Simulation summary

Crystal, Space group, System, Theory, Result
Ag2InAlSe4, I-4, -, HSE06 hybrid DFT, "minimum direct CB1–CB2 splitting near the CBM (HSE06, up to 5 eV) 1.86 eV"
NaSr2SbO, P4/mmm, carriers: both, HSE06 hybrid DFT, "minimum direct CB1–CB2 splitting near the CBM (HSE06, up to 5 eV) 1.41 eV; smallest principal hole effective mass (HSE06) 0.09 m₀; HSE06-calculated hole mass m_h along the highest-mass direction 0.53 m₀; assured valence-band density of states effective mass at the HSE06 level 0.26 m₀; valence-band N_v*K* at the HSE06 level 1.5; assured hole Fermi surface complexity factor (HSE06) 1.5"